Simulation summary

Ni2PtF6 [P42/mnm] by r2SCAN+U => V/N 12.3 Å³ per atom